Q: What does r2SCAN+U give for Co2CrO5 (C2/c)?
A: The energy above hull is 96 meV/atom and the density is 5.72 g/cm³.

Q: What does r2SCAN give for Ti5TaCo4 (P4/mmm)?
A: The bulk modulus is 158 GPa.

Task: estimate the r2SCAN result for LiYO2 (Pnma).
Answer: energy of formation -3.2 eV per atom

Task: estimate the r2SCAN+SOC result for holes in B20 RhSi (P213) (remark: The undoped crystal's own electrons and holes change the coefficient by 10 μV/K or more up to 10²¹ per cm³ at 300 K, up to 10²¹ at 600 K and up to 10²¹ at 900 K, and the second set's often at heavier doping and lower temperature too. Those values hang on the overlap, and on giving electrons and holes the same relaxation time. HSE06 gives these bands no gap).
Answer: Seebeck coefficient at 600 K (doping 1e+18 per cm³) 23 μV/K, Seebeck coefficient at 600 K (doping 1e+19 per cm³) 23 μV/K, Seebeck coefficient at 600 K (doping 1e+20 per cm³) 28 μV/K and Seebeck coefficient at 600 K (doping 1e+21 per cm³) 56 μV/K

Task: estimate the GW (G0W0@r2SCAN) result for SrCaF4 (R-3m).
Answer: calculated least direct gap 11.32 eV, quasiparticle weight at valence top 0.81, quasiparticle weight at conduction bottom 0.90, calculated band gap with spin-orbit coupling 11.10 eV and calculated least direct gap with spin-orbit coupling 11.29 eV

Task: estimate the r2SCAN with HSE06 band edges result for Cu on Be's site in wurtzite BeSe (P63mc) (remark: further charges may be stable).
Answer: zero phonon line (electron capture at charge 0) 2.78 eV, relaxation energy (electron capture at charge 0) 0.17 eV, mean phonon energy (electron capture at charge 0) 59 meV, lower bound on the Huang Rhys factor (electron capture at charge 0) 2.9, classical barrier to nonradiative capture (electron capture at charge 0) 9.86 eV and emission peak if radiative (electron capture at charge 0) 2.60 eV

Q: What does r2SCAN give for Zr2TiC3 (P-3m1)?
A: The mean Bader basin volume (Zr) is 11.2 Å³, the mean Bader basin volume (Ti) is 8.4 Å³ and the mean Bader basin volume (C) is 13.9 Å³.

Q: What does r2SCAN+rVV10 give for a film of hexagonal Ru7B3(11-20) on hexagonal BeO(11-20) (remark: this method failed a lab check: work of separation)?
A: The work of separation is 1.26 J/m².

Q: What does r2SCAN give for MgMnAl (Imma)?
A: The shear modulus is 52 GPa and the Young's modulus is 125 GPa.

Q: What does r2SCAN give for CsNO3 (Pmmn)?
A: The mean electron mass is 3.20 electron masses.

Q: What does r2SCAN give for PrCdTl (P6_3/mmc)?
A: The bulk modulus is 58 GPa.

Q: What does r2SCAN+rVV10 give for KNp2Br6 (C2/m)?
A: The electron mass (along a) is 7.0 m_e.

Task: estimate the r2SCAN result for La3SbN2 (Pmmn) (remark: without LO-TO splitting).
Answer: top optical phonon 510 cm⁻¹

Task: estimate the r2SCAN result for SrCu2O3 (Cmmm).
Answer: gap slope with pressure 1.8 meV/GPa, calculated gap slope with log volume -0.16 eV, calculated least direct gap slope with log volume -0.40 eV, log moment slope with log volume 0.08 and hydrostatic bulk modulus 89.6 GPa

Q: What does r2SCAN give for ZrRhIn5 (P4/mmm)?
A: The field gradient Vzz (Zr) is -3.03 ×10²¹ V/m², the field gradient's asymmetry (Zr) is 0.00, the quadrupole coupling size (Zr) is 12.9 MHz, the highest NQR line (Zr) is 3.87 MHz, the field gradient Vzz (Rh) is 0.51 ×10²¹ V/m² and the field gradient's asymmetry (Rh) is 0.00.

Q: What does r2SCAN give for the (10-110) surface of Zr5C4O (R-3m) (ending in Zr5C4O over Zr5C4O)?
A: The work function is 3.0 eV.

Task: estimate the r2SCAN result for MgAg2Zn (P4/mmm).
Answer: wavelength (dip in reflectance) 440 nm and reflectance (dip in reflectance) 66 %

Task: estimate the r2SCAN result for Ti4AlSnC2 (P-6m2).
Answer: states at Fermi level with spin-orbit coupling 0.36 per eV per atom

Q: What does Eliashberg theory (on r2SCAN's linear response, with PBEsol's spin-orbit correction) give for Hf4TaN4 (I4/m)?
A: The Sommerfeld coefficient γ in r2SCAN, with any correction for spin-orbit coupling is 8.80 mJ/(mol K²), the superconducting temperature by anisotropic Eliashberg theory in r2SCAN, with any correction for spin-orbit coupling is 1.5 K, the electron-phonon coupling λ is 0.48, the superconducting temperature by isotropic Eliashberg theory is 1.4 K, the London penetration depth without defects in r2SCAN, with any correction for spin-orbit coupling is 68 nm and the coherence length without defects in r2SCAN, with any correction for spin-orbit coupling is 301 nm.

Q: What does r2SCAN give for SrAc2H8 (Immm)?
A: The mean Bader basin volume (Sr) is 18.7 Å³, the mean Bader basin volume (Ac) is 23.4 Å³ and the mean Bader basin volume (H) is 10.4 Å³.

Q: What does r2SCAN give for Cd2SnSiAs4 (I-42m)?
A: The lowest optical phonon at the zone centre (negative if imaginary) is 49.37 cm⁻¹, the mean lattice thermal conductivity at 300 K is 6.521 W/(m K), the lattice thermal conductivity across the c axis at 300 K is 7.250 W/(m K), the lattice thermal conductivity along the c axis at 300 K is 5.062 W/(m K) and the mean lattice thermal conductivity at 300 K with a single isotope of each element is 6.653 W/(m K).

Task: estimate the r2SCAN result for Ta5WMo4 (P4/mmm).
Answer: interband ε2 (0.5 eV) 43, interband ε2 (0.75 eV) 31, interband ε2 (1 eV) 26, interband ε2 (1.25 eV) 27, interband ε2 (1.5 eV) 22 and interband ε2 (2 eV) 15

Q: What does r2SCAN give for Pt5Ga (Cmmm)?
A: The reflectance (450 nm) is 64 %, the reflectance (550 nm) is 66 %, the reflectance (633 nm) is 68 % and the reflectance (650 nm) is 68 %.

Task: estimate the PET-MAD-S 1.6 (machine-learned potential) result for CaSnTe2 (P4/mmm).
Answer: lowest optical phonon at the zone centre (negative if imaginary) -34.73 cm⁻¹